Simulation summary

1. AgCl6Tc (space group C2/m, #12): HSE06 computed bandgap 0.56 eV
2. ClGa4La3 (space group I4/mcm, #140): HSE06 with spin–orbit coupling undoped Seebeck coefficient at 300 K -4 uV/K, undoped Seebeck coefficient at 600 K -3 uV/K, undoped Seebeck coefficient at 900 K 1 uV/K
3. PtPdSi (space group F-43m): LAK near-Fermi-level density of states (DOS, window half-width ≈ 0.2 eV) 0.450 states/eV per atom, mean Fermi speed 6.872 10⁵ m/s
4. InP3 (space group R-3m, #166): r2SCAN electron-phonon coupling strength 0.17, proportion of the total e-ph coupling strength λ carried by the three lowest-lying branches 28 %, critical temperature for superconductivity 0.00 K, Tc (anisotropic) 0.00 K, renormalized Sommerfeld coefficient γ0(1 + λep) 1.2 mJ/(K² mol of formula units), sum of the spin-up and spin-down DOS at the Fermi energy 0.10 per eV per atom
5. (110)-oriented GeMo3Si5 surface (space group Imm2, #44), 12.2 Å film: v2-sregTM E_vac − EF 4.58 eV
6. Bi3InPt4Sr2 (space group P-4m2, #115): r2SCAN+rVV10 (ρλ)_max (worst transport axis) 46.5 ×10⁻¹⁶ Ω m²
7. CuSbTe (space group P213): r2SCAN imaginary part of the interband dielectric function at 0.5 eV 104, imaginary part of the interband dielectric function at 0.75 eV 65, imaginary part of the interband dielectric function at 1 eV 43, imaginary part of the interband dielectric function at 1.25 eV 33, imaginary part of the interband dielectric function at 1.5 eV 28, imaginary part of the interband dielectric function at 2 eV 24
8. C4Nb2ScTa (space group P2/m, #10): r2SCAN reflectance at 450 nm 41 %, reflectance at 550 nm 35 %, reflectance at 633 nm 32 %, reflectance at 650 nm 32 %
9. Lu2Ge2O7 (space group P-1): r2SCAN with HSE06 band edges p-type doping limit above the VBM 1.53 eV, n-type doping limit (E_CBM − EF) 1.69 eV
10. Ca3Sr4 (space group Immm, #71): r2SCAN DOS at the Fermi level 0.44 per eV per atom
11. Ba2O18Ru4Ti3 (space group P2_1/c, #14): r2SCAN E_hull 0.0 meV atom⁻¹, cohesive energy 5.72 eV/atom, volumetric mass density 5.67 g/cm^3
12. (10-14)-oriented CCr6N3 surface (space group R3, #146): r2SCAN surface energy γ 1.81 J/m^2
13. CoFe5Ga2 (space group Pbam, #55): r2SCAN Drude plasma frequency 3.98 eV, rms electron group velocity at EF 4.44 ×10⁵ m/s, interconnect figure of merit ρλ 15.9 ×10⁻¹⁶ Ω m², lowest free-carrier plasma energy 3.89 eV, largest principal plasma frequency 4.04 eV, resistivity × MFP along the best axis 14.3 ×10⁻¹⁶ Ω m²
14. B2FeGeO6 (space group P-1, #2): r2SCAN+U and HSE06 maximum polar LO phonon wavenumber 1424 cm-1
15. BaFeKO3 (space group Cmce, #64): r2SCAN+U phonon free energy Fph(50 K) 47 meV atom⁻¹, phonon free energy Fph(100 K) 43 meV atom⁻¹, phonon free energy Fph(200 K) 27 meV atom⁻¹, phonon free energy Fph(298 K) 2 meV atom⁻¹, phonon free energy Fph(600 K) -116 meV atom⁻¹, phonon free energy Fph(1000 K) -329 meV atom⁻¹
16. CaN2Re (space group P4/mmm, #123): r2SCAN 5d orbital population per Re atom (occupied states) 5.1, occupied Re 5d band centre relative to EF -3.72 eV, 2p orbital population per N atom (occupied states) 4.2, occupied N 2p band centre relative to EF -4.12 eV